First-principles data

Within DFT (r2SCAN), Cd4BeSe3Te2 in Imm2 is found to have a unit cell volume of 573.4 Å³ and a number of atoms in the cell of 20.

Within r²SCAN+rVV10, BaInBi in P3m1 is found to have a unit cell volume of 111.4 Å³, a number of formula units Z of 1 and a volume per atom of 37.14 Å³.

Within DFT (r2SCAN), ScCoSr2AsO3 in P4/nmm is found to have a unit cell volume (16 atoms) of 253.4 Å³.

Within DFT (r2SCAN), Ni3CaBaGe2 in Pmma is found to have a cell volume (Z = 2) of 280.1 Å³ and a volume per atom of 20.01 Å³.

Within r²SCAN+SOC, Sn4YLa3 in Cm is found to have a unit-cell volume (Z = 2) of 497.9 Å³.

Within r²SCAN+SOC, AlLa2Si in Amm2 is found to have a conventional cell volume of 221.2 Å³, a number of atoms in the cell of 8 and a volume per atom of 27.65 Å³.

PdMnHf2 in Fm-3m was studied in PET-OMat-S (machine-learned potential), where its unit cell volume (16 atoms) equals 271.4 Å³.

CuO2 in Pnnm was studied in r²SCAN+U+rVV10, where its unit cell volume (Z = 2) equals 58.20 Å³ and its volume per atom equals 9.700 Å³.

Within DFT (r2SCAN), SnMn3C in Pm-3m is found to have a conventional cell volume (Z = 1) of 68.50 Å³.

BeSiAs2 in P-4m2 was studied in hybrid DFT (HSE06), where its unit cell volume (Z = 1) equals 75.24 Å³ and its volume per atom equals 18.81 Å³.

Within MACE-MPA-0+D3(BJ) (machine-learned potential), TiAl2BaO6 in R32 is found to have a unit cell volume (hexagonal axes, 30 atoms) of 328.1 Å³ and a volume per atom of 10.94 Å³.

LaC2AtO6 in C2/c was studied in DFT (r2SCAN), where its conventional cell volume (Z = 4) equals 617.2 Å³ and its volume per atom equals 15.43 Å³.